Calculated properties

Bi2CoAlO6 in #146 by r2SCAN+U => max. thickness-shear k² 23.9 %, highest transverse thin-film piezoelectric coefficient e31,f 3.18 C m⁻², maximum thin-film energy harvesting figure of merit 15.3 GPa
Ba2LaFe3O8 in #123 by r2SCAN+U => m*_DOS (electrons) 2.4 m0, conduction band effective density of states Nc at 300 K 9.2e+19 per cm³, separation between the lowest conduction band and the next one of the same spin 0.38 eV, hole eff. mass 0.72 m0, hole DOS effective mass 2.3 m0, effective density of states in the valence band at 300 K 8.7e+19 per cm³
K2Zr(BO3)2 in #166 by DFT-r2SCAN => basal-plane hole effective mass 1.2 m0, hole effective mass along the c axis 30 m0
Ti6GaC4 in #63 by DFT-r2SCAN => ħω_p 3.14 eV, Fermi velocity vF (rms) 3.27 ×10⁵ m/s, bulk resistivity × electron mean free path 17.5 ×10⁻¹⁶ Ω m², ħω_p,min 2.45 eV, ħω_p (max) 3.87 eV, ρλ product along the best axis 12.7 ×10⁻¹⁶ Ω m²
Ca2PtIn in Amm2 by DFT-r2SCAN => reflection dip wavelength λ_dip 610 nm, R_min at the reflectivity dip 44 %
MnCo4Ga5 in P4/mmm by DFT-r2SCAN => Mn c-axis RMS displacement at 298 K 0.070 Å, u_rms of Mn perpendicular to c at 298 K 0.080 Å, Co c-axis RMS displacement at 298 K 0.073 Å, u_rms of Co perpendicular to c at 298 K 0.071 Å, Ga c-axis RMS displacement at 298 K 0.068 Å, u_rms of Ga perpendicular to c at 298 K 0.070 Å
Cr2TiO5 in #63 by r2SCAN+U => electron effective mass m* 2.40 m0
SmCrTeO6 in #163 by PBE+U => ΔHf -2.53 eV per atom
SrCa2P2 in #164, vacant calcium site (VCa) by r2SCAN+rVV10 with HSE06 band edges => 0–0 transition energy for electron capture starting from charge state +2 1.54 eV, reorganisation energy λ for electron capture by a centre of charge +2 0.32 eV, mean energy of the phonons coupled to electron capture by a center of charge +2 23 meV, lower-bound estimate of the Huang–Rhys parameter S for electron trapping in charge state +2 14.0, classical barrier for electron capture by multiphonon emission at a center of charge +2 1.18 eV, PL band maximum ħω_max for radiative capture of a CBM electron in charge state +2 1.22 eV
RbAuTe in #51, hole-type charge carriers by HSE06 with spin–orbit coupling => maximum power factor per unit relaxation time (PF/τ) at 300 K 13 ×10¹⁰ W/(m K² s), maximum power factor per unit relaxation time (PF/τ) at 600 K 28 ×10¹⁰ W/(m K² s), maximum power factor per unit relaxation time (PF/τ) at 900 K 38 ×10¹⁰ W/(m K² s)
ZnTiN2 in #115 by DFT-r2SCAN => density 4.92 g cm⁻³, formation energy with respect to competing phases 22 meV per atom, cohesive energy Ec 4.98 eV per atom
CeCoSnH2 in #194 by DFT-r2SCAN => hydrogen electric field gradient (Vzz) 0.75 ×10²¹ V/m², (Vxx − Vyy)/Vzz at the H site 0.01, modulus of the hydrogen nuclear quadrupole coupling e²Qq/h 0.052 MHz, frequency of the uppermost H NQR line 0.039 MHz